DFT results

Mg3As2 in Pn-3m by SevenNet-0 (machine-learned potential) -> cell volume V (Z = 2) 240.8 Å³
Ag3Zn2Al in Cmmm by r2SCAN -> unit-cell volume 375.8 Å³, number of formula units Z 4
TbPdBi in F-43m by PBE -> unit cell volume (Z = 4) 306.2 Å³
ZrTiNi4Si12 in C2/m by r2SCAN -> volume of the conventional unit cell (36 atoms) 518.8 Å³
CuAg3Hg2Sn2Te8 in C2 by PBEsol -> unit cell volume 1020 Å³, number of atoms in the cell 32
InAlO3 in R3c by SevenNet-l3i5+D3(BJ) (machine-learned potential) -> volume of the conventional unit cell (hexagonal axes, 30 atoms) 310.0 Å³
Ti4GaSiC2 in P-6m2 by LDA -> cell volume V (8 atoms) 101.5 Å³
CaZn in Cmcm by r²SCAN+rVV10 -> unit-cell volume 206.0 Å³, number of formula units Z 4
CaScAu2Pb2 in P-3m1 by PET-OMat-S (machine-learned potential) -> unit cell volume (6 atoms) 149.0 Å³
PdNiSi4 in R-3m by HSE06 -> volume of the unit cell (hexagonal axes, Z = 3) 260.0 Å³
Ba2HFCl2 in P-4m2 by SevenNet-l3i5+D3(BJ) (machine-learned potential) -> cell volume V 140.5 Å³, number of formula units Z 1
Ag2AlGaS4 in I-4 by PBE -> volume of the unit cell 349.7 Å³, number of formula units Z 2
NbSiO4 in Cmmm by r2SCAN -> unit cell volume (12 atoms) 115.8 Å³
Sc2ZnGa8 in P4/mmm by r2SCAN -> cell volume 190.6 Å³, number of atoms in the cell 11
cubic perovskite caesium calcium chloride in Pm-3m by PET-OMat-S+D3(BJ) (machine-learned potential) -> unit cell volume (Z = 1) 157.2 Å³, volume per atom 31.44 Å³
Fe5Co2 in R-3m by r2SCAN -> volume of the conventional unit cell (hexagonal axes, Z = 3) 241.5 Å³, volume per atom 11.50 Å³
LiYMnO4 in Pnma by PBE+U -> volume of the conventional unit cell 364.3 Å³, number of atoms in the cell 28
beta′-NbRu by r2SCAN -> conventional cell volume 31.62 Å³, number of formula units Z 1
C2H12FFeN6O8S2 in C2/c by r²SCAN+rVV10 -> unit cell volume (Z = 4) 1197 Å³
TiSiC2 in P63mc by PBE -> conventional cell volume 94.46 Å³, number of atoms in the cell 8, volume per atom 11.81 Å³
RbSbO2 in C2/c by SevenNet-0 (machine-learned potential) -> volume of the conventional unit cell 359.1 Å³, number of formula units Z 4
AlNbO4 in P-4m2 by CHGNet 0.3.0+D3(BJ) (machine-learned potential) -> volume of the conventional unit cell (Z = 1) 60.11 Å³
calcium hafnium oxide in R-3 by LDA -> unit cell volume (hexagonal axes) 386.5 Å³, number of atoms in the cell 30
SrCu3 in Pmmn by r2SCAN -> unit cell volume 157.0 Å³, number of atoms in the cell 8
Co2Sn in P63/mmc by PET-OMat-S (machine-learned potential) -> volume of the conventional unit cell 83.19 Å³, number of atoms in the cell 6
ZrVAg in P4/nmm by HISS+SOC -> volume of the conventional unit cell 107.4 Å³, number of atoms in the cell 6, volume per atom 17.89 Å³
LiBaBi in P4/nmm by PET-OMAD-S (machine-learned potential) -> unit cell volume (Z = 2) 189.9 Å³, volume per atom 31.65 Å³
K4CdBi2 in R-3m by r²SCAN+rVV10 -> unit cell volume (hexagonal axes) 962.6 Å³, number of formula units Z 3
NiPd4In in Cmmm by PET-OMat-S (machine-learned potential) -> unit-cell volume (12 atoms) 183.9 Å³, volume per atom 15.32 Å³
Zr8Si in I4/mmm by r2SCAN -> unit cell volume 391.4 Å³, number of formula units Z 2
Cs2Sc9Te12 in P-31m by r2SCAN -> volume of the conventional unit cell (Z = 1) 739.7 Å³
Ba2AgInO4 in P4/mmm by PBE -> unit-cell volume 153.3 Å³, number of atoms in the cell 8